First-principles data

Task: estimate the r2SCAN result for Ca3GaAl3 (C2/m).
Answer: spectral reflectance R(λ) at 450 nm 57 %, spectral reflectance R(λ) at 550 nm 56 %, spectral reflectance R(λ) at 633 nm 52 % and spectral reflectance R(λ) at 650 nm 53 %

Q: What does r2SCAN give for CeRu2Al10 (No. 63)?
A: The spectral reflectance R(λ) at 450 nm is 55 %, the spectral reflectance R(λ) at 550 nm is 57 %, the spectral reflectance R(λ) at 633 nm is 56 % and the spectral reflectance R(λ) at 650 nm is 56 %.

Q: What does r2SCAN give for BaAuZn (No. 71)?
A: The spectral reflectance R(λ) at 450 nm is 54 %, the spectral reflectance R(λ) at 550 nm is 60 %, the spectral reflectance R(λ) at 633 nm is 61 % and the spectral reflectance R(λ) at 650 nm is 62 %.

Task: estimate the r2SCAN result for HfZrCu (No. 63).
Answer: spectral reflectance R(λ) at 450 nm 62 %, spectral reflectance R(λ) at 550 nm 53 %, spectral reflectance R(λ) at 633 nm 54 % and spectral reflectance R(λ) at 650 nm 55 %